Calculated properties

Fe₂Ni₂Ga (#166) / r²SCAN / energy above the convex hull: 50 meV/atom / cohesive energy (E_coh): 4.46 eV per atom / total DOS at the Fermi energy: 0.83 per eV per atom / bare Sommerfeld coefficient: 9.85 mJ/(mol K²) / density: 8.52 g/cm³
La₅Sb₂Te₂ (#64) / r2SCAN+rVV10 / energy above the convex hull: 80 meV/atom / cohesive energy (E_coh): 4.99 eV per atom / total DOS at the Fermi energy: 0.69 per eV per atom / bare Sommerfeld coefficient: 14.67 mJ/(mol K²) / density: 6.75 g/cm³ / formation energy per atom including spin-orbit coupling: -1.461 eV per atom
Mg₆Al₇ (#166) / r²SCAN / energy above the convex hull: 4 meV/atom / cohesive energy (E_coh): 2.73 eV per atom / total DOS at the Fermi energy: 0.37 per eV per atom / bare Sommerfeld coefficient: 11.4 mJ/(mol K²) / density: 2.24 g/cm³
CoCuSb (P4/nmm) / r²SCAN / energy above the convex hull: 126 meV/atom / cohesive energy (E_coh): 3.66 eV per atom / total DOS at the Fermi energy: 0.35 per eV per atom / bare Sommerfeld coefficient: 2.46 mJ/(mol K²) / density: 8.67 g/cm³ / formation energy per atom including spin-orbit coupling: 0.066 eV per atom
AgSe₂ (#58) / r²SCAN / energy above the convex hull: 0.0 meV/atom / cohesive energy (E_coh): 2.73 eV per atom / total DOS at the Fermi energy: 0.44 per eV per atom / bare Sommerfeld coefficient: 3.15 mJ/(mol K²) / density: 6.26 g/cm³
LaMg₆Sn₂ (#123) / r²SCAN / energy above the convex hull: 48 meV/atom / cohesive energy (E_coh): 2.59 eV per atom / total DOS at the Fermi energy: 0.35 per eV per atom / bare Sommerfeld coefficient: 7.38 mJ/(mol K²) / density: 3.87 g/cm³ / formation energy per atom including spin-orbit coupling: -0.291 eV per atom
CaLa₂ZrAs₄ (#10) / r2SCAN+rVV10 / energy above the convex hull: 65 meV/atom / cohesive energy (E_coh): 5.17 eV per atom / total DOS at the Fermi energy: 0.12 per eV per atom / bare Sommerfeld coefficient: 2.32 mJ/(mol K²) / density: 5.69 g/cm³
Ba₈NiAgAu₂ (#10) / r²SCAN / energy above the convex hull: 42 meV/atom / cohesive energy (E_coh): 2.85 eV per atom / total DOS at the Fermi energy: 0.80 per eV per atom / bare Sommerfeld coefficient: 22.6 mJ/(mol K²) / density: 4.78 g/cm³ / formation energy per atom including spin-orbit coupling: -0.294 eV per atom
δ2-MoN / r²SCAN / energy above the convex hull: 60 meV/atom / cohesive energy (E_coh): 5.69 eV per atom / total DOS at the Fermi energy: 0.45 per eV per atom / bare Sommerfeld coefficient: 2.10 mJ/(mol K²) / density: 9.17 g/cm³; vs lab value: MoN (hexagonal): density = 9.18 g/cm³ (theoretical (full) density)
La₈Nb₇O₂₂ (#37) / r²SCAN / energy above the convex hull: 1 meV/atom / cohesive energy (E_coh): 7.00 eV per atom / total DOS at the Fermi energy: 0.04 per eV per atom / bare Sommerfeld coefficient: 3.0 mJ/(mol K²) / density: 7.10 g/cm³
BaPd₃AsP (#63) / r²SCAN / energy above the convex hull: 83 meV/atom / cohesive energy (E_coh): 4.16 eV per atom / total DOS at the Fermi energy: 0.43 per eV per atom / bare Sommerfeld coefficient: 6.12 mJ/(mol K²) / density: 7.12 g/cm³
Sc₄CoAg₃ (#123) / r²SCAN / energy above the convex hull: 12 meV/atom / cohesive energy (E_coh): 3.96 eV per atom / total DOS at the Fermi energy: 0.66 per eV per atom / bare Sommerfeld coefficient: 12.48 mJ/(mol K²) / density: 6.19 g/cm³